Calculations on an oxygen–oxygen defect pair (O(i)–O(i)) in 4H-SiC with hybrid DFT (HSE06) (remark: shallow levels aren't counted) yield a min. stable charge state of -2 e.
Calculations on hexagonal FeF3 (P6/mmm) with r2SCAN + SOC yield a magneto-crystalline anisotropy energy density K_MCA of 0.12 MJ/m³ and a magnetocrystalline energy of 0.048 meV per magnetic atom.
With r2SCAN+rVV10 with HSE06 band edges, we obtain for Co2MnSi(110)/Gd2O3(110) (remark: this method failed a lab check: a barrier's change between two metals on one substrate; 4f levels left out) a Schottky barrier to the conduction band of 2.48 eV and a Schottky barrier to the valence band of 2.91 eV.
With DFT (r2SCAN), we obtain for monoclinic Li6Ge2O7 (P2_1/c) an E_hull of 6 meV/atom, an E_coh of 4.61 eV atom⁻¹ and a mass density of 3.31 g/cm3.
With MACE-MPA-0 (machine-learned potential), we obtain for TiRuIrPt (Pmmm) (remark: without LO-TO splitting) a highest-frequency Γ mode without LO–TO splitting of 201 cm-1.
With DFT (r2SCAN), we obtain for trigonal RhPd7Pt4 (P-3m1) a molecular-field ordering temperature of 679 K, a TCW of 493 K and a spin wave (SW) bandwidth WSW of 862 meV.
Calculations on a PtO2(100)/CsPbCl3(110) stack with r2SCAN+rVV10 with HSE06 band edges yield a valence band offset Ev(PtO2) − Ev(CsPbCl3) of -1.21 eV.
With r2SCAN+rVV10, we obtain for chalcopyrite ZnSnP2 an area fraction of {001} facets in the Wulff shape of 5.7 %.
With optB88-vdW, we obtain for Ba3ScBi2O9 (P-3m1) a mean density of states in a window of roughly ±0.4 eV centred on EF of 0.104 states/eV per atom.
With r2SCAN+DMFT at 600 K, paramagnetic, with an assumed rate for phonons, we obtain for rhombohedral Ni2O3 (R-3c) (double counting: following, bands: r2scan, kelvin: 600) a ρ_DMFT(600 K) of 131 μΩ-cm.
With hybrid DFT (HSE06), we obtain for Be4P2Te (P42/nmc) a calculated electronic band gap of 1.30 eV.
With DFT (LDA), we obtain for LaAuS2 (C2/m) a lowest zone-center optical phonon frequency (negative if imaginary) of 41.99 cm-1.
With DFT (r2SCAN), we obtain for monoclinic Rb3GdF6 (C2/m) an on-site magnetic moment m_Gd of 6.84 Bohr magnetons.
With DFT (r2SCAN), we obtain for hexagonal NaY3SiS7 (P6_3) a Na RMS displacement per axis at 0 K of 0.058 Å, an Y RMS displacement per axis at 0 K of 0.041 Å, a Si RMS displacement per axis at 0 K of 0.047 Å and a S RMS displacement per axis at 0 K of 0.051 Å.
With DFT (r2SCAN), we obtain for hexagonal Tc3Ru (P6_3/mmc) a Tc–Tc nearest-neighbor distance of 2.67 Å and a minimum Tc–Ru interatomic distance of 2.69 Å.
With DFT (r2SCAN), we obtain for the Pd(3d) photoemission peak of Fe2P-type Pd2Ge (reference: palladium, in space group 225) a binding energy with respect to EF of 336.40 eV, a shift in binding energy of 1.32 eV, a core-level binding energy shift due to initial-state effects of 0.62 eV and a final-state contribution to the CLS of 0.70 eV.
Calculations on triclinic Zn2FeWO6 (P1) with r2SCAN+U yield a slope of Eg versus pressure of -31.2 meV/GPa, a calculated volume deformation potential of the band gap aV of 4.84 eV, a calculated dE_g^dir/d ln V of 4.82 eV, a normalized volume derivative of the magnetic moment, (V/M)(dM/dV) of 0.05 and a bulk modulus (K) of 155 GPa.
Calculations on monoclinic Mg7Ga3 (C2/m) with DFT (r2SCAN) yield an unscreened intraband plasma energy of 6.13 eV, an unscreened plasma energy (minimum over polarisation directions) of 5.85 eV, an energy of the lowest plasmon mode of 12.43 eV, a localized surface plasmon resonance quality factor −ε1/ε2 at 633 nm of 0.93, a solar-weighted absorptance of an optically thick sample of 20 % and a T_vis of a 10 nm film of 13 %.
With DFT (r2SCAN), we obtain for Sc2Rh5Ge (Pbam) a CIE L* of 78, an a* of -1, a CIELAB b* of -2 and a C* (CIELAB color) of 2.
With DFT (r2SCAN), we obtain for monoclinic Ag2AsS2 (Pc) a Pugh's ductility index (B/G) of 3.21, a P-wave velocity VP of 3.42 km s⁻¹, a vt of 1.60 km s⁻¹, a Debye-averaged speed of sound of 1.80 km s⁻¹, a Debye temperature of 193 K and a minimum lattice thermal conductivity κ_min of 0.48 W m⁻¹ K⁻¹.
With r2SCAN shifted to the HSE06 gap, we obtain for rhombohedral Al6Ge5 (R-3c) a real part of the refractive index at 589 nm with the electric field perpendicular to c of 6.54 and an index of refraction along c at a wavelength of 589 nm of 6.77.
Calculations on α-GeS with r2SCAN+rVV10 yield a main component Vzz of the EFG tensor at Ge of -9.06 ×10²¹ V/m², a (Vxx − Vyy)/Vzz at the Ge site of 0.28, a magnitude of the Ge quadrupole coupling constant of 43.0 MHz, a highest NQR transition frequency for Ge of 7.11 MHz, a main component Vzz of the EFG tensor at S of -6.31 ×10²¹ V/m² and a (Vxx − Vyy)/Vzz at the S site of 0.06.
Calculations on Rb2CuRhF6 (Fm-3m) with DFT (r2SCAN) yield a main component Vzz of the EFG tensor at Rb of 0.00 ×10²¹ V/m², a main component Vzz of the EFG tensor at Cu of 0.00 ×10²¹ V/m², a main component Vzz of the EFG tensor at Rh of 0.00 ×10²¹ V/m², a main component Vzz of the EFG tensor at F of 16.2 ×10²¹ V/m² and a (Vxx − Vyy)/Vzz at the F site of 0.00.
Calculations on tetragonal K2GeBr2Cl2 (I4/mmm) with r2SCAN+rVV10 yield a volume of 30.9 Å3/atom.
With DFT (r2SCAN), we obtain for tetragonal Cs2UO4 (I4/mmm) (+0.75% biaxial strain in the (001) plane) a volume of 20.9 Å3/atom.
Calculations on orthorhombic Mn3Zn11 (Immm) (-2% biaxial strain in the (001) plane) with DFT-PBEsol yield a lattice parameter a of 2.603 Å, a lattice constant b of 11.41 Å, a unit-cell parameter c of 12.78 Å, a mass density of 7.739 g/cm3, a mean nearest-neighbour (NN) spacing of 2.500 Å and a shortest bond length from Zn to its first coordination sphere of 2.439 Å.
Calculations on MnNi5Cu6 (Immm) (at 3 GPa) with r2SCAN+rVV10 yield a net magnetization of 0.49 μ_B/atom.
Calculations on an antimony-for-tin substitution (SbSn) in monoclinic ZrSnF6 (P2/c) (in the growth that favours it most) with r2SCAN+rVV10 with HSE06 band edges (remark: further charges may be stable) yield a formation energy (EF = Eg/2) of 0.64 eV.
With hybrid DFT (HSE06), we obtain for a palladium-for-ruthenium substitution (PdRu) in orthorhombic Ta2RuCo5 (Cmmm) (1 in 4) a substitution energy E_sub of -0.09 eV.
With DFT (r2SCAN), we obtain for hexagonal Re3Pd (P6_3/mmc) an average volume of rhenium atoms by Bader partitioning of 14.5 Å3 and an average volume of palladium atoms by Bader partitioning of 14.6 Å3.
Calculations on ZrTaNb (I4mm) with DFT (r2SCAN) yield a Zr-4d N(EF) per eV per Zr atom of 1.20, a Ta-5d N(EF) per eV per Ta atom of 1.04 and a Nb-4d N(EF) per eV per Nb atom of 1.05.
With hybrid DFT (HSE06), we obtain for rhombohedral Sc6ReO12 (R-3) a magnitude of the largest Re magnetic moment within atomic spheres of 0.46 Bohr magnetons.